r2SCAN+U gives PbCuOsO5 [C2/c] a mean Bader charge (Pb) of 1.55 e, a mean Bader charge (Cu) of 0.99 e, a mean Bader charge (Os) of 2.63 e and a mean Bader charge (O) of -1.03 e.
DFT (r2SCAN) predicts that Ni4GeB [C2/c] has a resistivity times mean free path along worst axis of 12.1 ×10⁻¹⁶ Ω m².
r2SCAN with HSE06 band edges gives the point defect V$_{Si}$ in monoclinic iridium silicide (Ir$_{3}$Si$_{5}$) [P2$_{1}$/c] (Wyckoff site 4e at 0.26, 0.51, 0.71, growth conditions giving the lowest defect formation energy) a formation energy with Fermi level at valence band top (charge -4) of 4.56 eV.
r2SCAN+U gives Ra4GdMn3O12 [R-3m] a volume of 14.6 Å³/atom.
DFT (PBEsol) gives cubic ZnLaYAl intermetallic [F$\bar{4}$3m] a lowest optical phonon at the zone centre (negative if imaginary) of 106.4 cm⁻¹, an electron-phonon coupling constant λ of 0.570 and an electrons' mean free path at 300 K of 3.895 nm.
DFT (r2SCAN) predicts that a random solid solution of (Ga$_{x}$Al$_{1-x}$)$_{2}$Se$_{3}$ (x = 0.875) [Cc] has an energy of formation of -0.74 eV/atom.
hybrid DFT (HSE06) gives the O$_{i}$–Ga$_{Al}$ complex in corundum (aluminium oxide) a metastable transition level above valence band (0/-1) of 4.54 eV, a metastable transition level below conduction band (0/-1) of 3.57 eV, a metastable transition level above valence band (-1/-2) of 3.80 eV, a metastable transition level below conduction band (-1/-2) of 4.31 eV, a metastable transition level above valence band (-2/-3) of 8.07 eV and a metastable transition level below conduction band (-2/-3) of 0.03 eV.
DFT (r2SCAN) predicts that orthorhombic V$_{3}$Ru$_{2}$Pt$_{3}$ intermetallic [Immm] has a states at the Fermi level per eV per atom of its element (V 3d) of 1.09, a states at the Fermi level per eV per atom of its element (Ru 4d) of 0.82 and a states at the Fermi level per eV per atom of its element (Pt 5d) of 0.28.
r2SCAN+rVV10 predicts that monoclinic Cu$_{2}$As$_{4}$S$_{3}$Cl$_{2}$ [P2$_{1}$/m] has a calculated layer band gap of 1.42 eV.
r2SCAN + SOC predicts that triclinic Ga$_{2}$Zn$_{3}$CdAg$_{2}$S$_{8}$ [P1] has a valence spin splitting of 1 meV and a conduction spin splitting of 0.00 meV.
r2SCAN+rVV10 predicts that orthorhombic NbNa$_{5}$S$_{4}$Cl$_{2}$ [Amm2] has a field gradient Vzz (Nb) of -2.97 ×10²¹ V/m², a field gradient's asymmetry (Nb) of 0.02, a quadrupole coupling size (Nb) of 23.0 MHz, a highest NQR line (Nb) of 3.83 MHz, a field gradient Vzz (Cl) of 1.68 ×10²¹ V/m² and a field gradient's asymmetry (Cl) of 0.57.
DFT (r2SCAN) predicts that the point defect Mg$_{i}$ in orthorhombic CoNi$_{2}$ intermetallic [Immm] (remark: with one Co atom pushed out of its site, with the framework broken) has a binding energy of one added Mg atom of -4.39 eV.